Computed values

| Compound | Symmetry | Method | Remark | Result |
|---|---|---|---|---|
| Fe2Co3Ni3 | No. 47 | DFT-PBE | another spin order may be lower | magnetic moment 11.95 μB per formula unit |
| K2Na8O5 | I4/m | DFT (r2SCAN) | - | total spin moment 0.00 μB per formula unit |
| NiPd3Pt12 | No. 123 | DFT (r2SCAN) | - | total magnetic moment per formula unit 4.3 μB |
| VTl2F4 | No. 139 | DFT-PBEsol | other calculations of this phase find no net moment | magnetic moment per formula unit 2.78 μB |